formula	system	functional	remark	only stable charge state [e]
GaAs	In substitutional on Ga paired with a S substitutional on As	HSE	shallow levels aren't counted	1